Calculated properties

Within DFT (r2SCAN), zirconium orthogermanate (ZrGeO₄) [I4̄m2] is found to have a unit cell volume of 148.8 Å³ and a number of formula units Z of 2.
cubic BaCl2 [Fm-3m] was studied in PBE+D3(BJ), where its unit cell volume equals 390.6 Å³ and its number of formula units Z equals 4.